DFT results

monoclinic Na4Ni3Sb2O10 in C2/m by r2SCAN+U => magnetic moment 0.00 μB per formula unit
monoclinic PtGe2Se6 in C2/m by r2SCAN+D4 => magnetic moment 0.00 μB per formula unit
trigonal ZnGa2HfN4 in P3m1 by HSE06 => magnetic moment 0.00 μB per formula unit
monoclinic KNaPuCl6 in Cm by MGGAC (remark: another spin order may be lower) => magnetic moment 4.00 μB per formula unit
orthorhombic MnPdGe in Pnma by r2SCAN (remark: the magnetic order is undecided) => magnetic moment 0.00 μB per formula unit
GeS in I41/acd by r2SCAN+rVV10 => magnetic moment 0.00 μB per formula unit
monoclinic C8H3Cl2CuNO4 in P21/c by r2SCAN+rVV10 => magnetic moment 0.00 μB per formula unit
trigonal FrMo3O8 in P-3m1 by r2SCAN => magnetic moment 0.00 μB per formula unit
cubic BaPdSi in P213 by PBEsol => magnetic moment 0.00 μB per formula unit
cubic InBF4 (indium(I) tetrafluoroborate) in F-43m by r2SCAN => magnetic moment 0.00 μB per formula unit
LiHgPb2 in Cmmm by r2SCAN => magnetic moment 0.00 μB per formula unit
orthorhombic In3Te in Imma by r2SCAN+rVV10 => magnetic moment 0.00 μB per formula unit
triclinic CuGe2O5 in P-1 by revPBE0 (remark: another spin order may be lower) => magnetic moment 1.00 μB per formula unit
Co5Ni4Rh in P1 by r2SCAN => magnetic moment 13.16 μB per formula unit
orthorhombic ZnF2 (zinc fluoride) in Pbcn by r2SCAN+U => magnetic moment 0.00 μB per formula unit
monoclinic Sr2La2Cr3MoO12 in C2/m by r2SCAN (remark: the magnetic order is undecided) => magnetic moment 2.0 μB per formula unit